We ran r2SCAN+U on Sr3NiGe2O8 [P-3m1] and found that its number of electrons in occupied 3d states per Ni atom is 8.2, its occupied Ni 3d band center relative to the valence band maximum is -2.31 eV, its number of electrons in occupied 4s states per Ge atom is 0.5, its occupied Ge 4s band center relative to the valence band maximum is -6.65 eV, its number of electrons in occupied 4p states per Ge atom is 1.0 and its occupied Ge 4p band center relative to the valence band maximum is -3.52 eV.